Within r2SCAN meta-GGA, Ba2MoO6Sr (I4/m) is found to have a volumetric mass density of 5.85 g/cc, a decomposition energy (negative if stable) of -14 meV atom⁻¹ and an E_coh of 5.72 eV atom⁻¹.
Within r2SCAN+U, Cl5Li3Mn (P2/m) is found to have a volumetric mass density of 2.31 g/cc and a decomposition energy (negative if stable) of 67 meV atom⁻¹.
Within r2SCAN meta-GGA, MnSiSr (P4/nmm) is found to have a volumetric mass density of 4.03 g/cc, a decomposition energy (negative if stable) of -53 meV atom⁻¹, an E_coh of 3.69 eV atom⁻¹ and a density of states at the Fermi level of 0.03 per eV per atom.
SrLaDyMgS5 (Cmc21) was studied in GGA-PBE, where its volumetric mass density equals 4.49 g/cc and its decomposition energy (negative if stable) equals 26 meV atom⁻¹.
Within r2SCAN+rVV10, AuCl2Na (C2/m) is found to have a volumetric mass density of 4.87 g/cc and an E_coh of 3.07 eV atom⁻¹.
PS3Tl (Immm) was studied in GGA-PBE, where its volumetric mass density equals 3.99 g/cc, its decomposition energy (negative if stable) equals -23 meV atom⁻¹ and its E_coh equals 3.27 eV atom⁻¹.
Measurements on EuO4S (BaSO4 type, Pnma) find a density of 5.38 g/cm³ (X-ray diffraction). Within r2SCAN meta-GGA, EuO4S (I-42m) is found to have a volumetric mass density of 4.83 g/cc and an E_coh of 5.09 eV atom⁻¹.
Within r2SCAN meta-GGA, BaPt (P63/mmc) is found to have a volumetric mass density of 9.05 g/cc, a decomposition energy (negative if stable) of -62 meV atom⁻¹, an E_coh of 4.75 eV atom⁻¹ and a density of states at the Fermi level of 0.25 per eV per atom.
Within r2SCAN meta-GGA, BrFPd (P3m1) is found to have a volumetric mass density of 5.43 g/cc, a decomposition energy (negative if stable) of 21 meV atom⁻¹ and an E_coh of 3.00 eV atom⁻¹.
BaRuSi (P4/nmm) was studied in r2SCAN meta-GGA, where its volumetric mass density equals 4.98 g/cc, its decomposition energy (negative if stable) equals -30 meV atom⁻¹, its E_coh equals 4.96 eV atom⁻¹ and its density of states at the Fermi level equals 0.56 per eV per atom.
Experimentally, unstrained GaSb (F-43m) has a density of 5.6137 g/cm³ (single crystal, 298 K). zinc-blende GaSb (F-43m) (+3% uniaxial strain along [001]) was studied in GGA-PBEsol, where its volumetric mass density equals 5.514 g/cc, its average nearest-neighbor distance equals 2.656 Å, its d_min(Ga–first shell) equals 2.656 Å, its longest Ga bond length in the first coordination shell equals 2.656 Å and its average transverse strain equals -0.877 %.
Ca3Se4Sn (I4132) was studied in r2SCAN meta-GGA, where its volumetric mass density equals 4.31 g/cc, its decomposition energy (negative if stable) equals 38 meV atom⁻¹ and its E_coh equals 4.27 eV atom⁻¹.
Within r2SCAN+rVV10, Be8K5O12Rb3 (Pm) is found to have a volumetric mass density of 3.01 g/cc, a decomposition energy (negative if stable) of 17 meV atom⁻¹ and an E_coh of 4.91 eV atom⁻¹.
Within r2SCAN meta-GGA, BaO6SrTi2 (I4mm) is found to have a volumetric mass density of 5.56 g/cc, a decomposition energy (negative if stable) of 8 meV atom⁻¹ and an E_coh of 6.45 eV atom⁻¹.
BaFe7La (R-3m) was studied in GGA-PBE, where its volumetric mass density equals 7.39 g/cc, its decomposition energy (negative if stable) equals 301 meV atom⁻¹, its E_coh equals 4.20 eV atom⁻¹ and its density of states at the Fermi level equals 1.03 per eV per atom.
AlGaMn (I4/mmm) was studied in r2SCAN meta-GGA, where its volumetric mass density equals 5.59 g/cc, its E_coh equals 3.38 eV atom⁻¹ and its density of states at the Fermi level equals 0.332 per eV per atom.
Li3MnNi3O8 (C2/m) was studied in r2SCAN meta-GGA, where its volumetric mass density equals 4.72 g/cc, its decomposition energy (negative if stable) equals 47 meV atom⁻¹ and its E_coh equals 4.62 eV atom⁻¹.
Within r2SCAN meta-GGA, PdPt5ThU (P4/mmm) is found to have a volumetric mass density of 17.57 g/cc, a decomposition energy (negative if stable) of 16 meV atom⁻¹, an E_coh of 6.46 eV atom⁻¹ and a density of states at the Fermi level of 0.50 per eV per atom.
Cu3S8 (R-3) was studied in GGA-PBEsol, where its volumetric mass density equals 4.09 g/cc and its density of states at the Fermi level equals 0.67 per eV per atom.
MgAl2Te4 (R-3m) was studied in r2SCAN+rVV10, where its volumetric mass density equals 4.51 g/cc, its decomposition energy (negative if stable) equals 33 meV atom⁻¹ and its E_coh equals 3.42 eV atom⁻¹.
Ir2TaZn (Fm-3m) was studied in GGA-PBE, where its volumetric mass density equals 17.08 g/cc, its decomposition energy (negative if stable) equals 89 meV atom⁻¹, its E_coh equals 6.40 eV atom⁻¹ and its density of states at the Fermi level equals 1.14 per eV per atom.
AlGaLi2O4 (P21) was studied in r2SCAN+rVV10, where its volumetric mass density equals 3.53 g/cc, its decomposition energy (negative if stable) equals 13 meV atom⁻¹ and its E_coh equals 5.30 eV atom⁻¹.
Lu2Ir3Al (P63/mmc) (no spin) was studied in r2SCAN meta-GGA, where its volumetric mass density equals 15.42 g/cc, its E_coh equals 6.64 eV atom⁻¹ and its density of states at the Fermi level equals 0.41 per eV per atom.
Experiment gives LiTlO2 (I41/amd) a = 4.547, c = 9.255 Å (β, tetragonal α-LiFeO2 type, X-ray diffraction). LiTlO2 (I41/amd) was studied in r2SCAN meta-GGA, where its volumetric mass density equals 8.476 g/cc, its average nearest-neighbor distance equals 2.257 Å, its a-axis lattice constant equals 4.574 Å, its c equals 9.115 Å and its avg. NN distance at the Tl site (6 neighbors) equals 2.274 Å.